First-principles data

tetragonal Ta3B2(201) surface (P4/mbm, tetragonal) by r²SCAN → r2SCAN molecular adsorption energy of N2 -1.53 eV